According to SevenNet-0 (machine-learned potential), AgCuHgSnSe₄ (Aem2, No. 39) has a unit cell volume (Z = 4) of 881.9 Å³.
According to DFT (PBEsol), CaAgRhH₆ (F4̄3m, No. 216) has a unit cell volume (36 atoms) of 329.3 Å³.
According to DFT-LDA, TiRe₃S₅Te₃ (P3m1, No. 156) has a unit cell volume (12 atoms) of 230.7 Å³ and a volume per atom of 19.22 Å³.
According to DFT (PBEsol), Co₄Al₂SiGe₃ (Cm, No. 8) has a unit cell volume (20 atoms) of 257.9 Å³.